We ran DFT-HSE06 on Pb₃SnS₄ (space group Pmma) (remark: doubtful: it includes the strain energy of another functional's geometry) and found that its energy relative to the Pmn21 order is 2.323 meV/atom.